First-principles data

MnFe2TeSe3 in P1 by r²SCAN => total spin moment 5.00 μB per formula unit
AlCuCo in No. 69 by GGA-PBEsol (remark: another spin order may be lower) => total magnetic moment per formula unit 1.10 μB
Hg2Al4GeSiAs8 in C2 by r2SCAN+rVV10 => magnetic moment 0.00 μB/formula unit
ZnCu3Zr4 in No. 123 by r²SCAN => magnetic moment per formula unit 2.77 μB
V2FeOs in Fm-3m by r²SCAN => magnetic moment 0.00 μB/formula unit
MnNbSi in No. 189 by r²SCAN => net moment per formula unit 0.00 μB
PdLaP in No. 194 by optB86b-vdW => net moment 0.00 μB per formula unit
ZrHgCdIn in Pmmm by GGA-PBE => net moment per formula unit 0.00 μB